Computed values

According to r²SCAN, neodymium cobalt boride (NdCo4B) (P6/mmm, hexagonal) (remark: 4f levels left out) has a theoretical band gap of 0.00 eV.

At the r²SCAN level, SrAgIn3 (Cmcm) shows a nearest neighbours (Ag–In) of 2.70 Å and a nearest neighbours (Sr–In) of 3.51 Å.